First-principles data

When PtSnSe$_4$ (P2/m) is calculated with r2SCAN+rVV10, the isochoric heat capacity (50 K) is 45.0 J/(mol K), the isochoric heat capacity (100 K) is 99.6 J/(mol K), the isochoric heat capacity (200 K) is 133.8 J/(mol K), the isochoric heat capacity (298 K) is 142.2 J/(mol K), the isochoric heat capacity (600 K) is 147.6 J/(mol K) and the isochoric heat capacity (1000 K) is 148.8 J/(mol K). We ran r2SCAN on KBiP2S6 (P21) and found that its isochoric heat capacity (50 K) is 73 J/(mol K), its isochoric heat capacity (100 K) is 134 J/(mol K), its isochoric heat capacity (200 K) is 191 J/(mol K), its isochoric heat capacity (298 K) is 216 J/(mol K), its isochoric heat capacity (600 K) is 240 J/(mol K) and its isochoric heat capacity (1000 K) is 246 J/(mol K). When Cd$_2$SnGeP$_4$ (I$\bar{4}$) is calculated with r2SCAN, the isochoric heat capacity (50 K) is 56.8 J/(mol K), the isochoric heat capacity (100 K) is 104.8 J/(mol K), the isochoric heat capacity (200 K) is 160.0 J/(mol K), the isochoric heat capacity (298 K) is 179.2 J/(mol K), the isochoric heat capacity (600 K) is 194.4 J/(mol K) and the isochoric heat capacity (1000 K) is 197.6 J/(mol K). When Ca$_4$Sn$_3$GeN$_8$ (R$\bar{3}$m) is calculated with r2SCAN, the isochoric heat capacity (50 K) is 38 J/(mol K), the isochoric heat capacity (100 K) is 126 J/(mol K), the isochoric heat capacity (200 K) is 253 J/(mol K), the isochoric heat capacity (298 K) is 317 J/(mol K), the isochoric heat capacity (600 K) is 374 J/(mol K) and the isochoric heat capacity (1000 K) is 390 J/(mol K). When La2CuRhO6 (R-3) is calculated with r2SCAN, the isochoric heat capacity (50 K) is 42 J/(mol K), the isochoric heat capacity (100 K) is 100 J/(mol K), the isochoric heat capacity (200 K) is 173 J/(mol K), the isochoric heat capacity (298 K) is 207 J/(mol K), the isochoric heat capacity (600 K) is 237 J/(mol K) and the isochoric heat capacity (1000 K) is 245 J/(mol K). When MnTa2Se4 (C2/m) is calculated with r2SCAN, the isochoric heat capacity (50 K) is 52.5 J/(mol K), the isochoric heat capacity (100 K) is 116.2 J/(mol K), the isochoric heat capacity (200 K) is 156.1 J/(mol K), the isochoric heat capacity (298 K) is 165.9 J/(mol K), the isochoric heat capacity (600 K) is 172.2 J/(mol K) and the isochoric heat capacity (1000 K) is 173.6 J/(mol K). We ran r2SCAN+rVV10 on W$_3$MoTe$_6$Se$_2$ (P$\bar{6}$m2) and found that its isochoric heat capacity (50 K) is 92 J/(mol K), its isochoric heat capacity (100 K) is 197 J/(mol K), its isochoric heat capacity (200 K) is 266 J/(mol K), its isochoric heat capacity (298 K) is 283 J/(mol K), its isochoric heat capacity (600 K) is 295 J/(mol K) and its isochoric heat capacity (1000 K) is 298 J/(mol K). We ran r2SCAN+U+rVV10 on LiAgMnI4 (I-4) and found that its isochoric heat capacity (50 K) is 96.6 J/(mol K), its isochoric heat capacity (100 K) is 135.1 J/(mol K), its isochoric heat capacity (200 K) is 161.0 J/(mol K), its isochoric heat capacity (298 K) is 168.0 J/(mol K), its isochoric heat capacity (600 K) is 172.9 J/(mol K) and its isochoric heat capacity (1000 K) is 174.3 J/(mol K).